First-principles data

Within DFT-r2SCAN, NNi2Ta4 (space group Fd-3m, no. 227) is found to have a highest phonon frequency of 611 cm-1, a mean phonon frequency of 222 cm-1, a Debye temperature of the mean phonon frequency of 425 K, a widest phonon gap of 302 cm-1, a zero point energy of 41.2 meV/atom and an isochoric specific heat at 298 K of 0.181 J/(g K).

Within DFT-r2SCAN, GeO4Ti (space group Pmn2_1, no. 31) is found to have a lowest optical phonon at the zone centre (negative if imaginary) of 108.2 cm⁻¹.

chalcopyrite ZnGeP2 (space group I-42d) was studied in r²SCAN+rVV10, where its formation energy equals -0.28 eV/atom. Experimentally, it has a formation enthalpy of -96.7 kJ/mol.

Within DFT-r2SCAN, TaB2 (space group I41/amd) is found to have a formation energy of -0.67 eV/atom. In experiments on TaB2 (P6/mmm), the formation enthalpy is -50.2 kcal/mol.

Pd5Cu2Te (space group I4/mmm) was studied in DFT-r2SCAN, where its shear modulus equals 45.7 GPa, its Young's modulus equals 125 GPa, its Poisson ratio equals 0.37, its density equals 10.9 g/cm³, its hydrostatic bulk modulus equals 159 GPa and its universal anisotropy index equals 0.83.

Within r²SCAN+rVV10 with HSE06 band edges, the TiAl3-type NbGa3(001)/trigonal BaMg2As2(0001) interface (remark: this method failed a lab check: a barrier's change between two metals on one substrate) is found to have an electron barrier of 0.14 eV and a hole barrier of 1.43 eV.

Within r²SCAN and r²SCAN+rVV10, GeHfTe4 (space group Cmc2_1, no. 36) is found to have an electronic permittivity of 13.3, an ionic permittivity of 3.20, a refractive index of 3.65, a birefringence of 0.814, a reflectance below the gap of 0.324 and an electronic polarisability of 34.2 Å³ per formula unit.

Cl4CsPuRb (space group I4mm, no. 107) was studied in r²SCAN+rVV10, where its states at Fermi level with spin-orbit coupling equals 1.06 per eV per atom.

GaAlS3 (space group Cc) was studied in DFT-r2SCAN, where its elastic constant (C11) equals 58.1 GPa, its elastic constant (C12) equals 18.6 GPa, its elastic constant (C13) equals 17.4 GPa, its elastic constant (C22) equals 61.5 GPa, its elastic constant (C23) equals 22.9 GPa and its elastic constant (C33) equals 109 GPa.

Within DFT-r2SCAN, Hf5Zn (space group P4/mmm, no. 123) is found to have a states at Fermi level with spin-orbit coupling of 1.12 per eV per atom and a cohesive energy with spin-orbit coupling of 5.32 eV/atom.

BBaF6In (space group P1, no. 1) was studied in r²SCAN shifted to the HSE06 gap, where its refractive index at 589 nm (at 19° from b) equals 1.64, its refractive index at 589 nm (at 7° from a) equals 1.66 and its refractive index at 589 nm (at 39° from c) equals 1.67.

The (10-11) surface of Ba6In5N (space group R-3c) (ending in Ba (out of Ba2In) over Ba and N) was studied in DFT-r2SCAN, where its work function equals 2.33 eV.

L12 titanium trialuminide (space group Pm-3m, no. 221) (+0.5% isotropic strain within the (001) plane) was studied in EAM (force field), where its energy relative to the unstrained cell equals 0.436 meV/atom and its mean in-plane stress, positive in tension equals 0.830 GPa.

BiFO2Zn (space group P4mm, no. 99) was studied in DFT-r2SCAN, where its mean Bader charge (Bi) equals 1.94 e, its mean Bader charge (Zn) equals 1.38 e, its mean Bader charge (O) equals -1.25 e and its mean Bader charge (F) equals -0.82 e.

MnNi2Ga3 (space group P4/mmm) was studied in MACE-MPA-0 (machine-learned potential) (remark: not the ground state), where its bulk modulus equals 123 GPa.

Within PET-OMAD-S (machine-learned potential), ScB3N4 (space group P-43m) is found to have a longitudinal speed of sound in a polycrystal of 11.12 km/s, a transverse speed of sound in a polycrystal of 6.073 km/s and an elastic Debye temperature of 1019 K.